Computed values

crystal, space group, system, functional, remark, result
Bi2TeS2, R3m, "Pb on Bi's site, site 3a at 0 0 0.21, in the growth that favours it most", r2SCAN+rVV10 with HSE06 band edges, -, ΔEf(q = +3) with the Fermi energy at the VBM 0.34 eV; ΔEf(q = +2) with the Fermi energy at the VBM 1.09 eV; ΔEf(q = +1) with the Fermi energy at the VBM 1.22 eV; ΔEf(q = -1) with the Fermi energy at the VBM 0.85 eV
Ba2SrWO6, R-3, "lanthanum atom occupying a strontium lattice site (La_Sr), at the defect's most favorable μ limit", r2SCAN with HSE06 band edges, further charges may be stable, ΔEf(q = +1) with the Fermi energy at the VBM -3.79 eV
BaSi7P10, P1, "oxygen atom occupying a phosphorus lattice site (O_P), under growth conditions most conducive to the defect, on the 1a site at (0.54, 0.17, 0.91)", r2SCAN with HSE06 band edges, -, ΔEf(q = +1) with the Fermi energy at the VBM -0.15 eV; ΔEf(q = 0) with the Fermi energy at the VBM 1.20 eV; ΔEf(q = -1) with the Fermi energy at the VBM 3.33 eV
Cd3(AsO4)2, P21/c, "C on O's site, site 4e at 0.12 0.56 0.11, in the growth that favours it most", r2SCAN with HSE06 band edges, further charges may be stable, ΔEf(q = +4) with the Fermi energy at the VBM -4.64 eV; ΔEf(q = +1) with the Fermi energy at the VBM 1.67 eV; ΔEf(q = 0) with the Fermi energy at the VBM 4.64 eV; ΔEf(q = -1) with the Fermi energy at the VBM 8.51 eV
tetradymite-type Bi2TeSe2, -, "tellurium-on-selenium antisite defect (Te_Se), at the defect's most favorable μ limit", r2SCAN+rVV10 with HSE06 band edges, -, ΔEf(q = +2) with the Fermi energy at the VBM -0.10 eV; ΔEf(q = 0) with the Fermi energy at the VBM 0.06 eV
chalcopyrite GaAlAs2, I-42d, "interstitial As, in the growth that favours it most", r2SCAN with HSE06 band edges, -, ΔEf(q = +3) with the Fermi energy at the VBM 2.88 eV; ΔEf(q = +2) with the Fermi energy at the VBM 2.97 eV; ΔEf(q = +1) with the Fermi energy at the VBM 2.66 eV; ΔEf(q = 0) with the Fermi energy at the VBM 3.45 eV; ΔEf(q = -1) with the Fermi energy at the VBM 4.31 eV
TiSn2O4, P42/mbc, "tin self-interstitial (Sn_i), at the defect's most favorable μ limit", r2SCAN with HSE06 band edges, further charges may be stable, ΔEf(q = 0) with the Fermi energy at the VBM 3.82 eV
Rb2SrThS4, P2/m, "Sr on Th's site, in the growth that favours it most", r2SCAN+rVV10 with HSE06 band edges, further charges may be stable, ΔEf(q = 0) with the Fermi energy at the VBM 2.00 eV; ΔEf(q = -1) with the Fermi energy at the VBM 2.25 eV; ΔEf(q = -2) with the Fermi energy at the VBM 3.52 eV
Y4N2S3, Pnnm, "chlorine atom occupying a sulfur lattice site (Cl_S), 4g position, fractional coordinates 0.3, 0.8, 0, growth environment where the defect forms most readily", r2SCAN with HSE06 band edges, further charges may be stable, ΔEf(q = +1) with the Fermi energy at the VBM -1.72 eV
ErMoO4F, P21/c, "oxygen-on-fluorine antisite defect (O_F), at the defect's most favorable μ limit", r2SCAN with HSE06 band edges, -, ΔEf(q = +3) with the Fermi energy at the VBM -1.40 eV; ΔEf(q = +2) with the Fermi energy at the VBM -1.01 eV; ΔEf(q = 0) with the Fermi energy at the VBM 1.75 eV; ΔEf(q = -1) with the Fermi energy at the VBM 3.96 eV
hafnium zirconate, P-1, "hafnium self-interstitial (Hf_i), at the defect's most favorable μ limit", r2SCAN with HSE06 band edges, further charges may be stable, ΔEf(q = +4) with the Fermi energy at the VBM -10.25 eV; ΔEf(q = +3) with the Fermi energy at the VBM -7.22 eV; ΔEf(q = +2) with the Fermi energy at the VBM -3.65 eV; ΔEf(q = +1) with the Fermi energy at the VBM 0.29 eV; ΔEf(q = 0) with the Fermi energy at the VBM 4.78 eV
Bi6HfO8(PO4)2, C2, "bismuth self-interstitial (Bi_i), at the defect's most favorable μ limit", r2SCAN with HSE06 band edges, -, ΔEf(q = +3) with the Fermi energy at the VBM -3.69 eV; ΔEf(q = +2) with the Fermi energy at the VBM -1.12 eV; ΔEf(q = +1) with the Fermi energy at the VBM 1.71 eV; ΔEf(q = 0) with the Fermi energy at the VBM 5.00 eV; ΔEf(q = -1) with the Fermi energy at the VBM 7.83 eV
NdMoO4Br, P-1, "magnesium atom occupying a neodymium lattice site (Mg_Nd), Wyckoff position 2i (0.14, 0.13, 0.73), at the chemical potential limit that most favours the defect", r2SCAN with HSE06 band edges, further charges may be stable, ΔEf(q = +1) with the Fermi energy at the VBM 2.13 eV; ΔEf(q = 0) with the Fermi energy at the VBM 2.03 eV; ΔEf(q = -1) with the Fermi energy at the VBM 3.53 eV
9R-barium metasilicate, -, "oxygen self-interstitial (O_i), at the defect's most favorable μ limit", r2SCAN with HSE06 band edges, further charges may be stable, ΔEf(q = 0) with the Fermi energy at the VBM 1.84 eV; ΔEf(q = -2) with the Fermi energy at the VBM 6.81 eV
ScTiSbO6, P-31c, "oxygen vacancy defect (Vac_O), at the defect's most favorable μ limit", r2SCAN with HSE06 band edges, further charges may be stable, ΔEf(q = +2) with the Fermi energy at the VBM -3.20 eV; ΔEf(q = +1) with the Fermi energy at the VBM -0.61 eV; ΔEf(q = 0) with the Fermi energy at the VBM 1.61 eV
tetragonal double perovskite Sr2GaSbO6, -, "silicon atom occupying an antimony lattice site (Si_Sb), at the defect's most favorable μ limit", r2SCAN with HSE06 band edges, further charges may be stable, ΔEf(q = 0) with the Fermi energy at the VBM 3.16 eV; ΔEf(q = -1) with the Fermi energy at the VBM 4.56 eV
hexagonal perovskite Ba3MgSb2O9, -, "nickel atom occupying a magnesium lattice site (Ni_Mg), at the defect's most favorable μ limit", r2SCAN with HSE06 band edges, -, ΔEf(q = 0) with the Fermi energy at the VBM 0.08 eV; ΔEf(q = -1) with the Fermi energy at the VBM 4.74 eV; ΔEf(q = -3) with the Fermi energy at the VBM 13.86 eV; ΔEf(q = -4) with the Fermi energy at the VBM 17.99 eV
InSbS3, Pnma, "tin atom occupying an antimony lattice site (Sn_Sb), at the defect's most favorable μ limit", r2SCAN+rVV10 with HSE06 band edges, further charges may be stable, ΔEf(q = +1) with the Fermi energy at the VBM -0.16 eV; ΔEf(q = 0) with the Fermi energy at the VBM 0.71 eV; ΔEf(q = -1) with the Fermi energy at the VBM 1.48 eV
LiAsSe2, Cc, "Li vacancy, in the growth that favours it most", r2SCAN with HSE06 band edges, further charges may be stable, ΔEf(q = +1) with the Fermi energy at the VBM 0.95 eV; ΔEf(q = 0) with the Fermi energy at the VBM 0.96 eV; ΔEf(q = -1) with the Fermi energy at the VBM 1.32 eV
Bi6SeO12, R-3, "magnesium atom occupying a bismuth lattice site (Mg_Bi), in equilibrium with the host's decomposition products", r2SCAN with HSE06 band edges, further charges may be stable, ΔEf(q = +1) with the Fermi energy at the VBM 0.34 eV; ΔEf(q = -1) with the Fermi energy at the VBM 2.13 eV
dicalcium germanide, Pnma, "sodium atom occupying a calcium lattice site (Na_Ca), Wyckoff 4c, x = 0.02, y = 0.25, z = 0.18, in the chemical potential limit that most favors the defect", r2SCAN with HSE06 band edges, -, ΔEf(q = 0) with the Fermi energy at the VBM 0.48 eV; ΔEf(q = -1) with the Fermi energy at the VBM 0.49 eV
molybdenum dinitride, P63/mmc, "sulfur atom occupying a nitrogen lattice site (S_N), in equilibrium with the host's decomposition products", r2SCAN with HSE06 band edges, -, ΔEf(q = +1) with the Fermi energy at the VBM 2.37 eV; ΔEf(q = 0) with the Fermi energy at the VBM 3.89 eV
Cu3PSe3S, Cm, "selenium-on-sulfur antisite defect (Se_S), at the defect's most favorable μ limit", r2SCAN with HSE06 band edges, -, ΔEf(q = 0) with the Fermi energy at the VBM -0.04 eV
Mg3Nb2O8, Cmce, "Al on Mg's site, site 8e at 0.25 0.13 0.25, in the growth that favours it most", r2SCAN with HSE06 band edges, further charges may be stable, ΔEf(q = +1) with the Fermi energy at the VBM -3.24 eV; ΔEf(q = 0) with the Fermi energy at the VBM 1.80 eV; ΔEf(q = -1) with the Fermi energy at the VBM 7.28 eV
LaCuHf2N4, Cmcm, "copper vacancy defect (Vac_Cu), in equilibrium with the host's decomposition products", r2SCAN with HSE06 band edges, -, ΔEf(q = 0) with the Fermi energy at the VBM 0.74 eV; ΔEf(q = -1) with the Fermi energy at the VBM 0.74 eV
Zn2Sn2AsP3, C2, "oxygen atom occupying an arsenic lattice site (O_As), at the defect's most favorable μ limit", r2SCAN with HSE06 band edges, -, ΔEf(q = +1) with the Fermi energy at the VBM 1.26 eV; ΔEf(q = 0) with the Fermi energy at the VBM 2.21 eV; ΔEf(q = -1) with the Fermi energy at the VBM 2.83 eV; ΔEf(q = -2) with the Fermi energy at the VBM 4.55 eV; ΔEf(q = -3) with the Fermi energy at the VBM 6.41 eV
sillimanite (Al2SiO5), Pnma, "Co on Al's site, site 4a at 0 0 0, in the growth that favours it most", r2SCAN with HSE06 band edges, -, ΔEf(q = -1) with the Fermi energy at the VBM 4.21 eV; ΔEf(q = -2) with the Fermi energy at the VBM 11.29 eV
lanthanum diarsenide, P21/c, "arsenic vacancy defect (Vac_As), 4e (0.46, 0.15, 0.67), under optimal growth conditions for forming this defect", r2SCAN+rVV10 with HSE06 band edges, further charges may be stable, ΔEf(q = +1) with the Fermi energy at the VBM 1.69 eV; ΔEf(q = 0) with the Fermi energy at the VBM 2.07 eV
potassium tetrahydridoborate, P42/nmc, "potassium vacancy defect (Vac_K), in equilibrium with the host's decomposition products", r2SCAN with HSE06 band edges, -, ΔEf(q = +1) with the Fermi energy at the VBM 1.34 eV; ΔEf(q = -1) with the Fermi energy at the VBM 7.08 eV
dibarium silicide, Pnma, "aluminum atom occupying a silicon lattice site (Al_Si), at the defect's most favorable μ limit", r2SCAN with HSE06 band edges, -, ΔEf(q = +1) with the Fermi energy at the VBM 0.62 eV; ΔEf(q = 0) with the Fermi energy at the VBM 0.49 eV; ΔEf(q = -1) with the Fermi energy at the VBM 0.82 eV
Ag2In2SeS3, C2, "tin atom occupying an indium lattice site (Sn_In), at the defect's most favorable μ limit", r2SCAN+rVV10 with HSE06 band edges, further charges may be stable, ΔEf(q = +1) with the Fermi energy at the VBM -0.37 eV; ΔEf(q = -1) with the Fermi energy at the VBM 2.44 eV
Ba3As14, P21/c, "C on As's site, site 4e at 0.29 0.5 0.19, in the growth that favours it most", r2SCAN+rVV10 with HSE06 band edges, further charges may be stable, ΔEf(q = +3) with the Fermi energy at the VBM 2.19 eV; ΔEf(q = +2) with the Fermi energy at the VBM 2.50 eV; ΔEf(q = +1) with the Fermi energy at the VBM 2.39 eV; ΔEf(q = -1) with the Fermi energy at the VBM 3.58 eV